Q: What does r²SCAN give for ErAsSe (Pnma) (at 300 K) (remark: metallic, and in good metals electrons carry most of the heat; the lattice part leaves out scattering by electrons, so may be too high)?
A: The a-axis κ$_{ph}$ within one 100 nm crystallite is 1.7 W/m·K, the κ$_{L}$ ∥ b (within one 100 nm grain) is 6.2 W/m·K and the lattice thermal conductivity along the c axis within a single 100 nm grain is 5.4 W/m·K.

Task: estimate the HSE06 on a learned potential's paths result for Pr vacancy (V_{Pr}) diffusion in CrO6PrTe (P-31c, trigonal) (ion charge: 3, path: the easiest).
Answer: activation barrier for hopping 3.79 eV

Task: estimate the r²SCAN result for monoclinic Zn$_{3}$CaF$_{8}$ (Cm).
Answer: electron Fröhlich coupling constant 3.90, stabilisation energy of the electron polaron 200 meV, electron-polaron mass m$_{pol}$ 1.3 m_0 and effective LO phonon energy ħω_LO 48 meV

Q: What does HSE06 + spin-orbit coupling give for holes in B-Ta2O5 (C2/c)?
A: The thermoelectric power at 300 K and a carrier density of 1e+18 cm⁻³ is 677 μV/K, the thermoelectric power at 300 K and a carrier density of 1e+19 cm⁻³ is 479 μV/K, the thermoelectric power at 300 K and a carrier density of 1e+20 cm⁻³ is 285 μV/K and the thermoelectric power at 300 K and a carrier density of 1e+21 cm⁻³ is 115 μV/K.

Q: What does r²SCAN give for tetragonal Au$_{6}$CrMg (P4/mmm)?
A: The magnitude of the Cr spin magnetic moment with spin-orbit coupling is 3.91 μB and the total spin magnetization with SOC is 4.52 μB per formula unit.

Task: estimate the r²SCAN result for the (110) surface plane of awaruite (Ni$_{3}$Fe) (top layer a half-occupied layer of Ni, then FeNi).
Answer: work function 4.32 eV

Task: estimate the r²SCAN result for Ag2Au7In2 (Immm).
Answer: stiffness matrix element C$_{44}$ 26.3 GPa, stiffness matrix element C$_{55}$ 28.9 GPa and stiffness matrix element C$_{66}$ 41.2 GPa

Task: estimate the r2SCAN+rVV10 result for Au4InBi2Sb (I4/mmm).
Answer: free-carrier plasma frequency 8.10 eV, root-mean-square Fermi velocity 11.6 ×10⁵ m/s, λ × ρ$_{0}$ 9.28 ×10⁻¹⁶ Ω m², smallest intraband plasma frequency 7.94 eV, largest principal plasma frequency 8.18 eV and resistivity–mean free path product along the best axis 9.13 ×10⁻¹⁶ Ω m²